Compound, Symmetry, Theory, Remark, Result
Pu2BrCl5, Pm, r2SCAN+rVV10, -, magnitude of the Pu spin magnetic moment with spin-orbit coupling 4.60 Bohr magnetons
MgIr5Al4, P4/mmm, r2SCAN, -, D(EF) with spin-orbit interaction 0.12 per eV per atom; atomisation energy per atom including spin-orbit effects 5.73 eV/atom
La4PTe2O, "P2/m, No. 10", PBEsol, without LO-TO splitting, highest phonon wavenumber at q = 0 (without LO–TO splitting) 307 cm^-1
SmAlGe, I41md, r2SCAN, "metallic, and in good metals electrons carry most of the heat", K/G 1.46; longitudinal sound velocity 5.05 km/s; sound velocity vT (shear mode) 3.02 km/s; average elastic wave velocity vm 3.34 km/s; characteristic Debye temperature Θ 357 K; glass limit of κ_lat 0.80 W/(m K)